MgZrP [P4/nmm] / r2SCAN / energy above hull (E_hull) 219 meV/atom / E_coh per atom 4.41 eV atom⁻¹ / N(EF) 0.17 per eV per atom / bare linear specific-heat coefficient γb 1.20 mJ/(mol K²) / ρ 4.25 g/cm^3
Hf2ZnGe [P2_1/m] / r2SCAN / energy above hull (E_hull) 30 meV/atom / E_coh per atom 5.07 eV atom⁻¹ / N(EF) 0.48 per eV per atom / bare linear specific-heat coefficient γb 4.52 mJ/(mol K²) / ρ 11.34 g/cm^3 / formation energy per atom including spin-orbit coupling -0.551 eV atom⁻¹